First-principles data

According to MACE-MPA-0 (machine-learned potential), In4Ti5 in I4/mmm has a volume of the conventional unit cell (18 atoms) of 348.3 Å³ and a volume per atom of 19.35 Å³.
According to SCAN, TlRb2PO4 in Imm2 has a volume of the conventional unit cell (16 atoms) of 298.3 Å³.
At the LDA level, Ge2SSe in Pmn2_1 shows a volume of the unit cell (8 atoms) of 166.3 Å³ and a volume per atom of 20.78 Å³.
At the optB86b-vdW level, PoTe2 in P-3m1 shows a cell volume V of 103.2 Å³ and a number of formula units Z of 1.
At the PET-MAD-S 1.6 (machine-learned potential) level, SnCdS2 in I4/mcm shows a unit-cell volume (16 atoms) of 504.9 Å³ and a volume per atom of 31.56 Å³.
At the PBEsol level, Hg3ZnSSe2Te in Pmm2 shows a conventional cell volume (8 atoms) of 218.5 Å³ and a volume per atom of 27.31 Å³.
At the r2SCAN level, CuNi2LiB2 in P2_1 shows a cell volume V (12 atoms) of 117.8 Å³ and a volume per atom of 9.820 Å³.
According to HSEsol, Nb2VB4 in Immm has a unit cell volume (Z = 2) of 134.6 Å³.
At the r2SCAN+rVV10 level, Al2PtNi2Ca in Cmmm shows a cell volume V (12 atoms) of 186.4 Å³.
At the PBE level, AlGaPSb in R3m shows a unit-cell volume (hexagonal axes) of 301.7 Å³ and a number of formula units Z of 3.
According to LDA, MoNb3 in Immm has a unit-cell volume (Z = 2) of 133.1 Å³ and a volume per atom of 16.64 Å³.
At the r2SCAN level, perovskite NiKF3 in Pm-3m (remark: doubtful) shows a unit cell volume of 62.01 Å³ and a number of atoms in the cell of 5.
According to PBEsol, bcc Mo has a cell volume of 30.77 Å³ and a number of atoms in the cell of 2.
According to r2SCAN+U, brandtite Ca2Mn(AsO4)2·2H2O has a unit cell volume of 412.3 Å³ and a number of atoms in the cell of 38.
According to EAM (force field), L12 Co3Al has a unit cell volume of 39.18 Å³, a number of atoms in the cell of 4 and a volume per atom of 9.796 Å³.
At the MACE-MPA-0 (machine-learned potential) level, Al3Ga2P4As in R3m shows a cell volume V (hexagonal axes) of 639.2 Å³ and a number of atoms in the cell of 30.
At the r2SCAN level, Lu2ScHfN4 in Cmmm shows a unit cell volume of 197.9 Å³, a number of formula units Z of 2 and a volume per atom of 12.37 Å³.
According to r2SCAN, BaNiH6 in R-3m has a cell volume V (hexagonal axes) of 262.3 Å³ and a number of formula units Z of 3.
According to PBEsol, TaScN2O in Pmc2_1 has a unit cell volume of 118.8 Å³ and a number of formula units Z of 2.
According to PBEsol, La2FeAlO6 in P4/mmm has a volume of the unit cell (10 atoms) of 108.6 Å³.
At the r2SCAN level, Mo2VB2 in P4/mbm shows a cell volume V (10 atoms) of 107.9 Å³ and a volume per atom of 10.79 Å³.
According to PET-MAD-S 1.6 (machine-learned potential), AlScY2N4 in R3m has a unit cell volume (hexagonal axes) of 293.1 Å³, a number of formula units Z of 3 and a volume per atom of 12.21 Å³.
According to r2SCAN, SnSc2La2GeO in C2/m has a unit cell volume (28 atoms) of 649.6 Å³.
According to PBE, Cs3BO3 in Cmcm has a unit cell volume of 744.0 Å³ and a number of atoms in the cell of 28.
At the r2SCAN level, Sr2Zn3Al4Ge in P-4m2 shows a cell volume of 207.2 Å³ and a number of formula units Z of 1.
According to PET-OMat-S (machine-learned potential), CoPt2Fe in R-3m has a cell volume V (hexagonal axes) of 165.9 Å³ and a number of formula units Z of 3.
At the mBEEF level, SnHf3 in Pm-3n shows a cell volume V of 166.9 Å³ and a number of atoms in the cell of 8.
According to r2SCAN, HfZrC in Imma has a unit cell volume (Z = 8) of 406.8 Å³.
At the PBE level, AlScN2 in Cm shows a volume of the conventional unit cell of 296.0 Å³ and a number of atoms in the cell of 24.
According to r2SCAN, CuTa4C in P2_13 has a cell volume V of 358.8 Å³ and a number of atoms in the cell of 24.
According to PBE+D3(BJ), Sn2SSe3 in P3m1 has a unit-cell volume of 142.2 Å³ and a number of formula units Z of 1.
According to r2SCAN, Na2Zn9Al8 in P63/mmc has a cell volume (38 atoms) of 627.8 Å³.